{"formula": "RhNi₃Mg₄", "sg": "R3̄m", "xc": "DFT (r2SCAN)", "E_hull [meV/atom]": 50, "cohesive energy per atom [eV atom⁻¹]": 3.49, "density of states at the Fermi level [per eV per atom]": 0.18, "bare Sommerfeld coefficient [mJ/(mol K²)]": 3.44, "theoretical density [g cm⁻³]": 5.62}
{"formula": "ZnIr₂V", "sg": "P4/mmm", "xc": "PBEsol+DMFT", "Sommerfeld constant [mJ/(mol K²)]": 8.936}
{"formula": "InZnCa", "sg": "P6₃/mmc", "xc": "DFT (r2SCAN)", "E_hull [meV/atom]": 22, "cohesive energy per atom [eV atom⁻¹]": 2.43, "density of states at the Fermi level [per eV per atom]": 0.34, "bare Sommerfeld coefficient [mJ/(mol K²)]": 2.40, "theoretical density [g cm⁻³]": 5.12}
{"formula": "Bi₂Ni₄Zr₂HfSb₂", "sg": "I4̄2m", "xc": "DFT (r2SCAN)", "phonon entropy Sph(50 K) [J/(mol K)]": 36, "phonon entropy Sph(100 K) [J/(mol K)]": 125, "phonon entropy Sph(200 K) [J/(mol K)]": 275, "phonon entropy Sph(298 K) [J/(mol K)]": 375, "phonon entropy Sph(600 K) [J/(mol K)]": 561, "phonon entropy Sph(1000 K) [J/(mol K)]": 701}
{"formula": "Sr₆ScAlB₆O₁₈", "sg": "R3̄", "xc": "DFT (r2SCAN)", "Cv(50 K) [J/(mol K)]": 77, "Cv(100 K) [J/(mol K)]": 230, "Cv(200 K) [J/(mol K)]": 422, "Cv(298 K) [J/(mol K)]": 531, "Cv(600 K) [J/(mol K)]": 688, "Cv(1000 K) [J/(mol K)]": 752}
{"formula": "IrY₅", "sg": "C2/m", "xc": "DFT (r2SCAN)", "E_hull [meV/atom]": 98, "cohesive energy per atom [eV atom⁻¹]": 4.92, "density of states at the Fermi level [per eV per atom]": 0.67, "bare Sommerfeld coefficient [mJ/(mol K²)]": 9.48, "theoretical density [g cm⁻³]": 6.05, "formation energy per atom including spin-orbit coupling [eV atom⁻¹]": -0.294}
{"formula": "La2Pt4ZnSn3", "sg": "P-4m2", "xc": "DFT (r2SCAN)", "E_hull [meV/atom]": 25, "cohesive energy per atom [eV atom⁻¹]": 5.13, "density of states at the Fermi level [per eV per atom]": 0.51, "bare Sommerfeld coefficient [mJ/(mol K²)]": 12.1, "theoretical density [g cm⁻³]": 11.16, "formation energy per atom including spin-orbit coupling [eV atom⁻¹]": -0.921}
{"formula": "GaZn₃Mg₂", "sg": "Cm", "xc": "DFT (r2SCAN)", "E_hull [meV/atom]": 45, "cohesive energy per atom [eV atom⁻¹]": 1.90, "density of states at the Fermi level [per eV per atom]": 0.26, "bare Sommerfeld coefficient [mJ/(mol K²)]": 3.66, "theoretical density [g cm⁻³]": 5.08}
{"formula": "AmSe", "sg": "Fm3̄m", "xc": "r²SCAN+rVV10", "E_hull [meV/atom]": 0.0, "cohesive energy per atom [eV atom⁻¹]": 4.77, "density of states at the Fermi level [per eV per atom]": 0.28, "bare Sommerfeld coefficient [mJ/(mol K²)]": 1.32, "theoretical density [g cm⁻³]": 9.91, "formation energy per atom including spin-orbit coupling [eV atom⁻¹]": -2.064}
{"formula": "Co₂YLaSi₄", "sg": "Pm", "xc": "DFT (r2SCAN)", "E_hull [meV/atom]": 30, "cohesive energy per atom [eV atom⁻¹]": 5.23, "density of states at the Fermi level [per eV per atom]": 0.40, "bare Sommerfeld coefficient [mJ/(mol K²)]": 7.44, "theoretical density [g cm⁻³]": 5.59}
{"formula": "AlRuPdIn", "sg": "F-43m", "xc": "PBEsol+DMFT", "Sommerfeld constant [mJ/(mol K²)]": 4.020}
{"formula": "MoTa", "sg": "Fd3̄m", "xc": "PET-OMAD-S (machine-learned potential)", "frequency of the lowest Γ-point optical mode (negative values denote imaginary frequencies) [cm-1]": 169.7, "average linear thermal expansion coefficient at 300 K [×10⁻⁶ K⁻¹]": 6.094, "heat-capacity-weighted average of the mode Grüneisen parameters at 300 K": 1.686, "molar heat capacity at constant pressure and 300 K [J/(mol K)]": 47.66, "entropy at 298.15 K [J/(mol K)]": 65.58}
{"formula": "IrPuCsO₆", "sg": "C2/m", "xc": "r²SCAN+U", "E_hull [meV/atom]": 55, "density of states at the Fermi level [per eV per atom]": 0.12, "bare Sommerfeld coefficient [mJ/(mol K²)]": 2.52, "theoretical density [g cm⁻³]": 7.27, "density of states at the Fermi energy including spin-orbit interaction [per eV per atom]": 0.13}
{"formula": "Sn₂InZnBa", "sg": "I4̄m2", "xc": "DFT (r2SCAN)", "E_hull [meV/atom]": 68, "cohesive energy per atom [eV atom⁻¹]": 2.88, "density of states at the Fermi level [per eV per atom]": 0.23, "bare Sommerfeld coefficient [mJ/(mol K²)]": 2.75, "theoretical density [g cm⁻³]": 6.33, "formation energy per atom including spin-orbit coupling [eV atom⁻¹]": -0.401}
{"formula": "SnMoO2", "sg": "P2/c", "xc": "r²SCAN+U+rVV10", "heat capacity per unit mass at 300 K [kJ/(kg K)]": 0.339, "Cel [J/(mol K)]": 0.4}
{"formula": "B20 CoSi", "sg": "P213", "case": "-1.5% uniaxial strain along [111]", "xc": "PBEsol+DMFT", "Sommerfeld constant [mJ/(mol K²)]": 0.956, "experiment": "unstrained CoSi (B20, P213): Sommerfeld coefficient = 1.1 mJ/(mol K²)"}